Computed values

We ran r²SCAN+SOC on Ta2ZrN3 (P63/mmc) and found that its unit cell volume (12 atoms) is 135.2 Å³ and its volume per atom is 11.27 Å³. We ran r²SCAN+rVV10 on MgAl2SiP4 (I-4, no. 82) and found that its volume of the unit cell is 329.4 Å³ and its number of formula units Z is 2. When La4CoZn (F-43m, no. 216) is calculated with DFT-r2SCAN, the unit cell volume is 2652 Å³ and the number of formula units Z is 16. When Ag2Ga2Bi (P4/mbm, no. 127) is calculated with DFT-r2SCAN, the cell volume V (10 atoms) is 205.9 Å³ and the volume per atom is 20.59 Å³. When InGaB2As3Sb (P1) is calculated with DFT-r2SCAN, the volume of the conventional unit cell is 324.9 Å³ and the number of formula units Z is 2. We ran DFT-r2SCAN on Mn2PbAl (P4/mmm, no. 123) (remark: doubtful) and found that its unit cell volume (4 atoms) is 74.39 Å³. When K2Au2ZrTe4 (C222, no. 21) is calculated with DFT-PBEsol, the unit cell volume (Z = 2) is 561.4 Å³. When Pt8Pd (I4/mmm, no. 139) is calculated with GFN1-xTB (tight binding), the cell volume (18 atoms) is 308.1 Å³. We ran DFT-r2SCAN on In3GaP4 (I-42m, no. 121) and found that its cell volume V is 387.8 Å³, its number of formula units Z is 2 and its volume per atom is 24.24 Å³. When LaIr3B2 (P6/mmm, no. 191) is calculated with DFT-r2SCAN, the volume of the unit cell is 83.28 Å³ and the number of formula units Z is 1. When Mn2CuAuIn8 (P422, no. 89) is calculated with DFT-PBE (remark: not the ground state), the unit cell volume (Z = 1) is 256.2 Å³ and the volume per atom is 21.35 Å³. We ran vdW-DF-cx on Cu2Ga2SeTe3 (C2, no. 5) and found that its volume of the conventional unit cell is 424.3 Å³, its number of atoms in the cell is 16 and its volume per atom is 26.52 Å³. When ScAg4Al (F-43m) is calculated with DFT (LDA), the volume of the conventional unit cell (24 atoms) is 420.2 Å³ and the volume per atom is 17.51 Å³. We ran DFT-r2SCAN on Rb4KNp3O12 (Im-3m) and found that its cell volume (40 atoms) is 674.8 Å³. When CaMgAsBr (Pmm2, no. 25) is calculated with SevenNet-0 (machine-learned potential), the cell volume V (Z = 1) is 131.5 Å³ and the volume per atom is 32.87 Å³. When TiTaW4 (F-43m) is calculated with SevenNet-0 (machine-learned potential), the cell volume V is 418.0 Å³ and the number of atoms in the cell is 24.